ordered Hf0.25Zr0.75O2 (Pmm2) by PET-OMat-S (machine-learned potential) -> volume of the unit cell (12 atoms) 255.9 Å³
gallium scandium indium oxide Ga2ScInO6 (R3) by PET-OMat-S (machine-learned potential) -> volume of the unit cell (hexagonal axes, 30 atoms) 339.6 Å³
α-quartz-type carbon dioxide by SevenNet-l3i5+D3(BJ) (machine-learned potential) -> volume of the unit cell 67.72 Å³, number of formula units Z 3
Al7P6As (R3m) by PET-MAD-S 1.6 (machine-learned potential) -> volume of the unit cell (hexagonal axes) 875.5 Å³, number of atoms in the cell 42, volume per atom 20.85 Å³
Ti2Ru3Ga intermetallic (P-3m1) by MACE-MPA-0 (machine-learned potential) -> volume of the unit cell 171.4 Å³, number of atoms in the cell 12
Sc4CSe3 (Cmmm) by BLYP -> volume of the unit cell 312.2 Å³, number of atoms in the cell 16, volume per atom 19.51 Å³
Cu2AlBSe4 (I-4) by HSE06 -> volume of the unit cell 310.6 Å³, number of formula units Z 2
trilithium niobate (Pmn21) by HSE06 -> volume of the unit cell 179.7 Å³, number of atoms in the cell 16
Pt3Cu intermetallic (P4/mmm) by r2SCAN -> volume of the unit cell 57.57 Å³, number of atoms in the cell 4
tungsten molybdenum nitride W3Mo5N8 (Cm) by PET-OMat-S (machine-learned potential) -> volume of the unit cell 325.7 Å³, number of formula units Z 2
Hf3Pd4As4 (Pm) by r2SCAN -> volume of the unit cell 197.4 Å³, number of formula units Z 1
CoMo intermetallic (Pm-3m) by r2SCAN -> volume of the unit cell 26.99 Å³, number of atoms in the cell 2
LaYO3 (P3m1) by LDA -> volume of the unit cell (Z = 1) 71.74 Å³, volume per atom 14.35 Å³
TlPbCuGeO4 (P21/c) by r2SCAN+U -> volume of the unit cell 587.8 Å³, number of formula units Z 4
platinum silver selenide Pt5AgSe (P4/mmm) by SG4 -> volume of the unit cell 112.6 Å³, number of atoms in the cell 7, volume per atom 16.08 Å³
NiPd3Au3In2 intermetallic (Cm) by MACE-MPA-0 (machine-learned potential) -> volume of the unit cell (Z = 2) 302.8 Å³, volume per atom 16.82 Å³
ScZr4 intermetallic (I4/m) by HSE06 -> volume of the unit cell (Z = 2) 234.7 Å³
radium titanium oxide Ra3TiO5 (I4/mcm) by r2SCAN -> volume of the unit cell 688.0 Å³, number of atoms in the cell 36
FeSi (Pm-3m) by PBEsol -> volume of the unit cell (2 atoms) 20.41 Å³, volume per atom 10.21 Å³
scandium lead niobium oxide ScPb2NbO6 (Amm2) by LAK -> volume of the unit cell (20 atoms) 290.6 Å³, volume per atom 14.53 Å³
iron tin silicide Fe2Sn3Si (I4mm) by r2SCAN -> volume of the unit cell 225.4 Å³, number of formula units Z 2
powellite (calcium molybdenum oxide) by MS2 -> volume of the unit cell (24 atoms) 311.0 Å³
Ge6SiC (P3m1) by MS0 -> volume of the unit cell (Z = 1) 156.6 Å³
scandium iron cobalt boride ScFeCo3B4 (Pmn21) by PBE -> volume of the unit cell (Z = 2) 167.2 Å³, volume per atom 9.290 Å³
CoIrGe2 (Pmc21) by r2SCAN+rVV10 -> volume of the unit cell (Z = 2) 110.9 Å³, volume per atom 13.86 Å³
cobalt platinum nickel silicide CoPt2NiSi4 (Pm) by r2SCAN -> volume of the unit cell 107.0 Å³, number of formula units Z 1
FeCoNi2 (Pmm2) by PBEsol -> volume of the unit cell 84.50 Å³, number of atoms in the cell 8
MgRu2CoC (P4/mmm) by MS-B86bl -> volume of the unit cell (5 atoms) 61.10 Å³, volume per atom 12.22 Å³
TaMnNiRh intermetallic (I-4m2) by PBEsol -> volume of the unit cell (Z = 2) 105.3 Å³
cobalt diphosphide (P21/c) by r2SCAN -> volume of the unit cell (12 atoms) 155.0 Å³
AgMgAuSn intermetallic (F-43m) by SevenNet-0 (machine-learned potential) -> volume of the unit cell 320.3 Å³, number of atoms in the cell 16
elemental manganese (R-3m) by HSE06 -> volume of the unit cell (hexagonal axes, 9 atoms) 92.09 Å³